Calculated properties

Crystal  Space group  System  Functional  Remark  Result
V3Ru3Ir2  Pmmm  -  DFT-r2SCAN  -  resistivity times mean free path along worst axis 10.3 ×10⁻¹⁶ Ω m²
Co₃Ni₅  No. 25  -  DFT-r2SCAN  -  nearest neighbours (Co–Co) 2.44 Å; nearest neighbours (Co–Ni) 2.45 Å; nearest neighbours (Ni–Ni) 2.45 Å
gallium antimonate (GaSbO₄)  No. 14  -  r2SCAN shifted to the HSE06 gap  -  refractive index at 589 nm (at 29° from c) 1.94; refractive index at 589 nm (along b) 1.95; refractive index at 589 nm (at 52° from a) 2.02
C₁₆H₁₃ClO₂S  No. 2  carbon monovacancy (V_C), 2i, frac. coords. 0.31 0.05 1.02, atomic μ fixed by the host's decomposition phases  r2SCAN+rVV10 with HSE06 band edges  -  formation energy with Fermi level in mid gap 1.00 eV
diyttrium tritelluride (Y₂Te₃)  No. 12  at a temperature of 300 K  r2SCAN+rVV10  -  frequency below which heat is carried in 100 nm grains (50%) 44 cm-1; frequency below which heat is carried in 100 nm grains (90%) 123 cm-1
AlLi₂Se₄Tl  No. 82  -3% isotropic strain within the (001) plane  DFT-PBEsol  -  lowest optical phonon at the zone centre (negative if imaginary) 50.52 cm⁻¹; mean electronic relative permittivity 6.867; long-wavelength refractive index (mean over directions) 2.621
Se₂Te₂VW  No. 156  lattice parameters set to TaWSe₂Te₂ values  r2SCAN+rVV10  without LO-TO splitting  top optical phonon 323 cm-1
AgZn3GaS5  P1  -  DFT-r2SCAN  signs depend on the cell's orientation  Pockels coefficient (r51) 0.07 pm/V; Pockels coefficient (r33) -0.04 pm/V; Pockels coefficient (r13) 0.03 pm/V; Pockels coefficient (r63) 0.01 pm/V; Pockels coefficient (r52) 0.01 pm/V; Pockels coefficient (r41) 0.01 pm/V
Pd₆Te  No. 166  (0001) face, terminated by Te over Pd  DFT-r2SCAN  -  work function 4.55 eV
N₈Na₄NiU₃  No. 12  -  DFT-r2SCAN  -  mean electron mass 5.40 m_e
C16H14N6O  P-1  -  r2SCAN+rVV10  -  distance to the next valence band 0.24 eV
gallium orthoniobate (GaNbO₄)  No. 30  electron carriers  r2SCAN + SOC  -  Seebeck coefficient at 300 K (doping 1e+18 per cm³) -764 μV/K; Seebeck coefficient at 300 K (doping 1e+19 per cm³) -566 μV/K; Seebeck coefficient at 300 K (doping 1e+20 per cm³) -370 μV/K; Seebeck coefficient at 300 K (doping 1e+21 per cm³) -189 μV/K
Cd₂Hg₂S₃Se  No. 6  -1.5% isotropic strain within the (010) plane  PBEsol0  -  calculated band gap 1.52 eV
BiCo₃F₁₂Rb₂  No. 12  -  r2SCAN+U  -  energy above hull 48 meV/atom; density 4.56 g/cm³; formation energy with spin-orbit coupling -2.489 eV/atom
Pd3P on Ge(110)  -  -  DFT-r2SCAN  -  interface energy 0.43 J/m²
Cu₂InSr₂  No. 15  -  DFT-r2SCAN  -  states at the Fermi level 0.67 per eV per atom
CaZn₅  No. 191  -  DFT-r2SCAN  -  root mean square Fermi speed 0.92 ×10⁶ m/s; coupling weighted logarithmic mean phonon energy 13 meV; coupling weighted root mean square phonon energy 15 meV; lambda times mean square phonon energy 99 meV²; phonon energy below which half of lambda lies 12 meV; highest phonon energy 32 meV
Ba4OBr6  P63mc  at 300 K  r2SCAN+rVV10  -  cubic forces at classical thermal displacements percent of harmonic 22; four phonon percent of heat carrying phonons scattering 12; tunnelling percent of conductivity 23
chalcopyrite-ordered AsGa₂Sb  -  at a temperature of 300 K  r2SCAN+rVV10  -  lattice thermal conductivity (a) 23 W/(m K); lattice thermal conductivity (b) 23 W/(m K); lattice thermal conductivity (c) 20 W/(m K)
Cu3Au-type Pt₃Ti  -  lithium substituting for platinum (Li_Pt), 1 of 24 replaced  DFT-HSE06  -  substitution energy 0.71 eV
DyGe₂Pt₂  No. 139  -  DFT-r2SCAN  -  interband ε2 (0.5 eV) 43; interband ε2 (0.75 eV) 39; interband ε2 (1 eV) 28; interband ε2 (1.25 eV) 21; interband ε2 (1.5 eV) 15; interband ε2 (2 eV) 9.2
IrMgO₆Pb₂  No. 12  -  DFT-HSE06  -  calculated band gap 0.58 eV
2H-WSe2  P63/mmc  P on Se's site next to a vacancy of W  DFT-HSE06  P_Se–v_W can rearrange into a lower defect; another spin is within 0.1 eV  net spin moment (charge -1) 2 μB; net spin moment (charge -2) 1 μB
Ru₃W  No. 194  (0001) face, terminated by Ru3W over Ru3W  DFT-r2SCAN  -  tensile surface stress averaged over directions 2.9 N/m
α-ferric fluoride  -  (101̄4) face, terminated by F over FeF, from the bulk band edges  r2SCAN+U  -  surface electron affinity 7.14 eV
CaFe2O4-type CaCo₂O₄  -  lithium substituting for calcium (Li_Ca), growth conditions giving the lowest defect formation energy  r2SCAN with HSE06 band edges  -  formation energy with Fermi level in mid gap 0.73 eV
arsenous chloride (AsCl₃)  No. 148  at a pressure of 3 GPa  HSE06+D3  without LO-TO splitting  top optical phonon 407 cm-1
AlGaMgTe₄  No. 82  -  r2SCAN and r2SCAN+rVV10  signs depend on the cell's orientation  ions' part of the Pockels coefficient (r41) -0.68 pm/V; ions' part of the Pockels coefficient (r63) 0.08 pm/V; ions' part of the Pockels coefficient (r13) 0.25 pm/V; ions' part of the Pockels coefficient (r51) 0.13 pm/V
β-zinc(II) oxalate  -  fluorine substituting for oxygen (F_O), 4e position (0.2, 0.2, 0.82), grown under conditions most conducive to this defect  r2SCAN with HSE06 band edges  further charges may be stable  formation energy with Fermi level in mid gap 1.77 eV
At₂Cl₄Cs₂Pd  No. 139  -  r2SCAN+rVV10  -  energy above hull 0.0 meV/atom; density 5.19 g/cm³; formation energy with spin-orbit coupling -1.331 eV/atom
AgTe₄Ti₂  No. 2  -  r2SCAN+rVV10  -  field gradient Vzz (Ag) -1.92 ×10²¹ V/m²; field gradient's asymmetry (Ag) 0.11; field gradient Vzz (Ti) 2.75 ×10²¹ V/m²; field gradient's asymmetry (Ti) 0.43; quadrupole coupling size (Ti) 16.4 MHz; highest NQR line (Ti) 3.45 MHz
Nb₈Ru  No. 69  (100) face  r2SCAN+rVV10  -  surface energy 2.64 J/m2